Simulation summary

TlCl3 in P-62c; r2SCAN+rVV10; unit cell volume (Z = 4) 433.1 Å³; volume per atom 27.07 Å³
TlCu3O2 in R-3m; SevenNet-l3i5 (machine-learned potential); unit cell volume (hexagonal axes) 296.6 Å³; number of formula units Z 3
wolframite-type ScTaO4; PET-OMat-S+D3(BJ) (machine-learned potential); unit cell volume 141.0 Å³; number of atoms in the cell 12
MoO(OH) in Pnma; r2SCAN+U; unit cell volume 157.0 Å³; number of atoms in the cell 16
Mn4N in Pm-3m; SevenNet-0 (machine-learned potential); unit cell volume 52.50 Å³; number of formula units Z 1
KPaF6 in P-31c; r2SCAN+rVV10; unit cell volume 300.2 Å³; number of atoms in the cell 16
Zr2SiGe3 in C2; PBEsol; unit cell volume 206.8 Å³; number of formula units Z 2
Al2SnBr6 in R3; PET-OMAD-S+D3(BJ) (machine-learned potential); unit cell volume (hexagonal axes, 27 atoms) 805.9 Å³; volume per atom 29.85 Å³